r2SCAN predicts that a (001)-oriented Hf<sub>2</sub>Ag surface [I4/mmm] has a WF of 4.18 eV.

r2SCAN gives the (013) surface of Th2S3-type Ti2O3 [Pnma] a WF of 3.22 eV. In experiments on Ti2O3 (R-3c), the work function is 3.9 eV (single crystal, (10-12) face, UHV cleaved).